Calculated properties

## rhombohedral TiGe3C4 (R3m)
r2SCAN results
unit cell volume (hexagonal axes, Z = 3): 294.6 Å³

## rhombohedral Ag2Ni3As (R-3m)
r2SCAN results
unit cell volume (hexagonal axes, 18 atoms): 242.5 Å³

## Ba2H3I (P-3m1)
r2SCAN results
unit cell volume: 142.7 Å³
number of formula units Z: 1

## PbFCl-type LaSF
PET-OMAD-S (machine-learned potential) results
unit cell volume (6 atoms): 113.6 Å³

## monoclinic NiPt6Ga2 (C2/m)
r2SCAN results
unit cell volume: 263.5 Å³
number of formula units Z: 2
volume per atom: 14.64 Å³

## Sc4As2TeSe (P2/m)
r2SCAN results
unit cell volume: 174.2 Å³
number of formula units Z: 1

## Zr3Rh2PdAlIn2 (Amm2)
HSE06 results
unit cell volume: 330.8 Å³
number of atoms in the cell: 18

## MgZnIn4O8 (F-43m)
PBE results
unit cell volume: 742.0 Å³
number of formula units Z: 4
volume per atom: 13.25 Å³

## monoclinic Mg3Zn3SiO8 (C2/m)
HSE06 results
unit cell volume: 294.6 Å³
number of atoms in the cell: 30

## monoclinic Pt2IrNiSi4 (Pm)
MACE-MPA-0 (machine-learned potential) results
unit cell volume: 114.8 Å³
number of formula units Z: 1
volume per atom: 14.35 Å³

## monoclinic AgScSSe (Cc)
PBEsol results
unit cell volume: 397.4 Å³
number of atoms in the cell: 16

## orthorhombic MnCo2Pt5 (Fmm2)
r2SCAN results
unit cell volume (Z = 4): 459.3 Å³

## orthorhombic GdAg16Cd7InSn7Te16Se16 (Cmm2)
r2SCAN+rVV10 results
unit cell volume (Z = 2): 3840 Å³
volume per atom: 30.00 Å³

## HfNbCPb (P-3m1)
PET-OMAD-S (machine-learned potential) results
unit cell volume (8 atoms): 135.0 Å³
volume per atom: 16.88 Å³

## orthorhombic Al2InGaP3Sb (Amm2)
PBEsol results
unit cell volume: 376.2 Å³
number of formula units Z: 2

## cubic MoCu2 (Fd-3m)
WC results
unit cell volume (Z = 8): 302.5 Å³
volume per atom: 12.61 Å³